Simulation summary

HSE06 with spin–orbit coupling run on Heusler Pd2SbY, holes finished: absolute Seebeck coefficient S(T = 900 K) at doping level N = 1e+18 cm⁻³ = -15 μV/K, absolute Seebeck coefficient S(T = 900 K) at doping level N = 1e+19 cm⁻³ = -15 μV/K, absolute Seebeck coefficient S(T = 900 K) at doping level N = 1e+20 cm⁻³ = -14 μV/K, absolute Seebeck coefficient S(T = 900 K) at doping level N = 1e+21 cm⁻³ = -3 μV/K
r²SCAN run on BCLa2Si in P2_1/m, no. 11 finished: principal component of the electric field gradient at the silicon site = 2.97 ×10²¹ V/m², electric field gradient asymmetry η at the silicon nucleus = 0.75, principal component of the electric field gradient at the boron site = -1.58 ×10²¹ V/m², electric field gradient asymmetry η at the boron nucleus = 0.22, magnitude of CQ(B) = 1.55 MHz, highest nuclear quadrupole resonance frequency of boron = 0.782 MHz
r2SCAN with HSE06 band edges run on Sn2O(SO4) in P-421c, C on O's site, site 8e at 0.17 0.19 0.65 finished: (-1/-2) charge transition level above the VBM = 2.27 eV, (-1/-2) charge transition level below the CBM = 2.33 eV
r²SCAN run on Ba3BiNaO6 in R-3c, no. 167 finished: elastic stiffness constant C11 = 140 GPa, elastic stiffness constant C12 = 64.0 GPa, elastic stiffness constant C13 = 45.8 GPa, elastic stiffness constant C33 = 149 GPa, elastic stiffness constant C44 = 37.0 GPa, elastic stiffness constant C14 = -1.1 GPa
r²SCAN run on CuSb2Tb in P4/nmm, no. 129 finished: EPC constant λ = 0.42, share of the total EPC constant due to the three lowest-frequency phonon branches = 30 %, superconducting Tc without 4f moments = 0.23 K, anisotropic superconducting Tc neglecting 4f magnetic moments = 0.39 K, McMillan Tc neglecting 4f magnetic moments = 0.29 K, Allen–Dynes Tc neglecting 4f magnetic moments = 0.29 K
r2SCAN shifted to the HSE06 gap run on C3HgN3O3Rb in Pnma, no. 62 finished: direct absorption onset at α = 1 μm⁻¹ = 4.98 eV, calculated absorption threshold measured from the band-gap energy = 0.19 eV, direct-transition absorption coefficient α(589 nm) = 0.00 per μm, photovoltaic efficiency limit of a 0.5 μm film from direct optical transitions = 0.0 %
r2SCAN+rVV10 with HSE06 band edges run on Br3InK in P-3, no. 147, hydrogen interstitial defect finished: ZPL for capture of a valence-band hole (initial charge state 0) = 2.19 eV, reorganisation energy λ for hole capture by a centre of charge 0 = 0.86 eV, emission peak energy for radiative hole capture in charge state 0 = 1.34 eV, FWHM at 300 K of the luminescence from hole capture by a centre of charge 0 = 0.50 eV
r²SCAN run on GePt8 in I4/mmm, no. 139 finished: Pt 5d electron count per atom (filled states) = 9.0, band center ε_5d − EF of occupied Pt states = -3.44 eV, Ge 4s electron count per atom (filled states) = 1.5, band center ε_4s − EF of occupied Ge states = -9.57 eV, Ge 4p electron count per atom (filled states) = 2.6, band center ε_4p − EF of occupied Ge states = -5.41 eV